Calculations on Ra2AmReO6 (Fm-3m) with r2SCAN meta-GGA yield an energy above the hull (EAH) of 0.0 meV atom⁻¹, a cohesive energy of 5.66 eV per atom, an electronic density of states at the Fermi level N(EF) of 0.23 per eV per atom, a bare Sommerfeld coefficient of 5.4 mJ/(mol K²), a mass density of 10.3 g cm⁻³ and a formation energy with SOC of -2.691 eV per atom.

Calculations on La2Ni4InSi3 (P-4m2) with r2SCAN meta-GGA yield an energy above the hull (EAH) of 70 meV atom⁻¹, a cohesive energy of 4.94 eV per atom, an electronic density of states at the Fermi level N(EF) of 0.67 per eV per atom, a bare Sommerfeld coefficient of 15.7 mJ/(mol K²) and a mass density of 6.91 g cm⁻³.

Calculations on Ba2Mg3InGe4 (P-4m2) with r2SCAN meta-GGA yield an energy above the hull (EAH) of 34 meV atom⁻¹, a cohesive energy of 3.22 eV per atom, an electronic density of states at the Fermi level N(EF) of 0.15 per eV per atom, a bare Sommerfeld coefficient of 3.5 mJ/(mol K²) and a mass density of 4.97 g cm⁻³.

With r2SCAN meta-GGA, we obtain for SrCuZn2Al (Imm2) an energy above the hull (EAH) of 71 meV atom⁻¹, a cohesive energy of 2.67 eV per atom, an electronic density of states at the Fermi level N(EF) of 0.51 per eV per atom, a bare Sommerfeld coefficient of 6.00 mJ/(mol K²) and a mass density of 5.24 g cm⁻³.